Calculated properties

formula & space group & functional & result \\
\hline
YB2 & I4/mmm & r2SCAN & unit cell volume (Z = 2) 94.97 Å³ \\
PtIr2TiSi4 & Pm & r2SCAN & unit cell volume (8 atoms) 121.7 Å³ \\
GaAl2In2P4As & Imm2 & r2SCAN+D3(BJ)-ATM+SOC & unit cell volume 452.3 Å³; number of formula units Z 2 \\
chalcopyrite ZnSiSb2 & - & HSE06 & unit cell volume (16 atoms) 441.4 Å³; volume per atom 27.59 Å³ \\
Ba4PI5 & C2/m & PBEsol & unit cell volume (Z = 2) 920.2 Å³; volume per atom 46.01 Å³ \\
SnHg2GeAs4 & I-42m & HSEsol & volume of the unit cell 417.0 Å³; number of formula units Z 2 \\
NbTiHfN3 & Cmcm & MACE-MPA-0 (machine-learned potential) & unit cell volume 260.0 Å³; number of formula units Z 4; volume per atom 10.83 Å³ \\
LiGdAuIn & F-43m & r2SCAN & cell volume (16 atoms) 324.6 Å³ \\
VMgSi2O6 & C2/c & r2SCAN+U & unit cell volume (Z = 4) 414.0 Å³ \\
BeWC & Pnma & r2SCAN & unit cell volume 108.6 Å³; number of formula units Z 4; volume per atom 9.050 Å³ \\
MoNbN2 & P-6m2 & HSE06 & volume of the conventional unit cell 41.00 Å³; number of atoms in the cell 4 \\
ScCrFeSi2 & Pbcm & r2SCAN & unit-cell volume (Z = 4) 271.6 Å³ \\
Fe4O5 & Cmcm & r2SCAN+U & unit cell volume 361.4 Å³; number of formula units Z 4; volume per atom 10.04 Å³ \\
Li2CN2 & I4/mmm & PBEsol & cell volume V 116.3 Å³; number of formula units Z 2 \\
PbAlY2Si2 & P-1 & PBEsol & cell volume 128.0 Å³; number of formula units Z 1 \\
orthorhombic NbSrO3 & - & CHGNet 0.3.0 (machine-learned potential) & cell volume V (Z = 4) 270.5 Å³ \\
Al2In3Sb5 & I-4m2 & MS-PBEl & conventional cell volume 663.6 Å³; number of formula units Z 2 \\
Al5N2As3 & Imm2 & r2SCAN & unit cell volume (Z = 2) 336.8 Å³; volume per atom 16.84 Å³ \\
Ta2Ti2C2Sb & P63/mmc & r2SCAN & volume of the conventional unit cell 200.2 Å³; number of atoms in the cell 14; volume per atom 14.30 Å³ \\
TiCu2P2 & P-3m1 & PBEsol & unit-cell volume (Z = 1) 69.68 Å³ \\
CoPS3 & C2/m & r2SCAN+rVV10 & conventional cell volume 378.2 Å³; number of atoms in the cell 20; volume per atom 18.91 Å³ \\
W2BiTlO6 & Pmm2 & PBEsol & cell volume V (Z = 1) 129.1 Å³ \\
Al & Fm-3m & SevenNet-l3i5 (machine-learned potential) & volume of the unit cell (4 atoms) 65.87 Å³; volume per atom 16.47 Å³ \\
orthorhombic Co2P & - & r2SCAN & unit cell volume (Z = 4) 127.6 Å³ \\
Al4ScSb2P3 & P1 & LDA & volume of the conventional unit cell (10 atoms) 237.9 Å³ \\
PtNO2F6 & Cmmm & r2SCAN+D3(BJ) & cell volume 254.4 Å³; number of formula units Z 2 \\
AlNi2Ca & Pmma & r2SCAN & unit-cell volume 134.5 Å³; number of formula units Z 2 \\
Ag2IrRuLa4 & Pm & HSE06 & unit-cell volume 216.5 Å³; number of formula units Z 1 \\
Al4Ba & I4/mmm & r2SCAN & conventional cell volume (Z = 2) 236.3 Å³ \\
CoMn2Sb2O8 & P21/c & PBE+U & unit cell volume (Z = 2) 448.5 Å³ \\
Cu2Zr2Si3 & Cmcm & r2SCAN & unit cell volume 425.3 Å³; number of formula units Z 4 \\
WMoSe6 & P4mm & PBE & volume of the conventional unit cell (8 atoms) 301.8 Å³ \\